DFT results

Hf4SnC3 (space group P63/mmc) was studied in r²SCAN, where its modulus of elasticity in shear equals 132 GPa, its tensile modulus equals 320 GPa, its ν equals 0.21, its mass per unit volume equals 12.1 g cm⁻³, its bulk modulus −V(∂P/∂V) equals 183 GPa and its universal anisotropy equals 0.02.
Within r²SCAN, triclinic S₅Ta₃ (space group P1) is found to have a modulus of elasticity in shear of 68.9 GPa, a tensile modulus of 168 GPa, a ν of 0.22, a mass per unit volume of 8.05 g cm⁻³, a bulk modulus −V(∂P/∂V) of 94.6 GPa and a universal anisotropy of 0.31.
rhombohedral Cd₂KP₃Zn₂ (space group R3̄m) was studied in r²SCAN, where its modulus of elasticity in shear equals 29.9 GPa, its tensile modulus equals 75.1 GPa, its ν equals 0.26, its mass per unit volume equals 4.51 g cm⁻³, its bulk modulus −V(∂P/∂V) equals 49.2 GPa and its universal anisotropy equals 0.99.
rhombohedral CdO₂Zn (space group R3m) was studied in r²SCAN, where its modulus of elasticity in shear equals 23.8 GPa, its tensile modulus equals 67.0 GPa, its ν equals 0.41, its mass per unit volume equals 6.27 g cm⁻³, its bulk modulus −V(∂P/∂V) equals 119 GPa and its universal anisotropy equals 3.0.
Measurements on Pt7Cu (Fm-3m) find a density of 19.958 g/cm³ (kitagohaite, Ca7Ge type, calculated from X-ray cell). Within r²SCAN, Pt7Cu (space group Fm-3m) is found to have a modulus of elasticity in shear of 76.3 GPa, a tensile modulus of 209 GPa, a ν of 0.37, a mass per unit volume of 20 g cm⁻³, a bulk modulus −V(∂P/∂V) of 261 GPa and a universal anisotropy of 0.22.
In experiments on Br3Pr (P63/m), the density is 5.28 g/cm³ (hexagonal, 298 K). Within r2SCAN+rVV10, hexagonal Br₃Pr (space group P6₃/m) is found to have a modulus of elasticity in shear of 17.8 GPa, a tensile modulus of 45.7 GPa, a ν of 0.28, a mass per unit volume of 5.22 g cm⁻³, a bulk modulus −V(∂P/∂V) of 33.6 GPa and a universal anisotropy of 1.3.
Experimentally, FOSm (phase not stated) has a density of 7.17 g/cm³. Within r²SCAN, orthorhombic FOSm (space group Pnma) is found to have a modulus of elasticity in shear of 50.0 GPa, a tensile modulus of 134 GPa, a ν of 0.34, a mass per unit volume of 7.76 g cm⁻³, a bulk modulus −V(∂P/∂V) of 133 GPa and a universal anisotropy of 0.21.
cubic AgIn₂ (space group Fm3̄m) was studied in r²SCAN, where its modulus of elasticity in shear equals 17.3 GPa, its tensile modulus equals 46.9 GPa, its ν equals 0.36, its mass per unit volume equals 7.74 g cm⁻³, its bulk modulus −V(∂P/∂V) equals 55.1 GPa and its universal anisotropy equals 0.33.